DFT results

## NaAgPdCl4 in Pcca
r2SCAN+rVV10 results
formation energy: -1.1 eV/atom

## CrVWO6 in P-31c
r2SCAN+U results
net magnetic moment: 0.6 μB/atom